1. CaZrGeO5 (C2/c), ε_biax = +0.8% in the (001) plane: GGA-PBEsol min. optical phonon freq. at Γ (imag. as negative) -32.30 cm-1, average high-frequency dielectric constant 3.942, mean long-wavelength refractive index 1.985
2. MgZn3S4 (P-43m), Mg on Zn's site, in the growth that favours it most: r²SCAN with HSE06 band edges defect formation energy at mid-gap 0.07 eV
3. Li2(N2H4)(BH4)2 (P2_12_12_1): r²SCAN+rVV10 Pugh's ductility index (B/G) 1.67, compressional wave velocity 5.71 km s⁻¹, vt 3.30 km s⁻¹, Debye sound velocity vD 3.66 km s⁻¹, characteristic Debye temperature Θ 547 K, amorphous limit of the lattice thermal conductivity 1.7 W/(m·K)
4. Mg2SeS (R-3m), S vacancy, in the growth that favours it most: r²SCAN with HSE06 band edges defect formation energy at mid-gap 0.56 eV
5. V2GeC (P63/mmc): GGA-PBE stiffness matrix element C33 282 GPa, stiffness matrix element C44 140 GPa, stiffness matrix element C66 87.9 GPa
6. SrZn(SO4)2 (R-3): r²SCAN C15 0.1 GPa
7. La2Hf2O7 glass, Cl in an interstitial position: HSE (remark: this method missed its lab check; a learned potential made the glass) σ[ε_vert(0→-1) − E_VBM] over sites 0.27 eV
8. NaFeGa4O8 (P2/m): r²SCAN+U ΔHf -2.06 eV atom⁻¹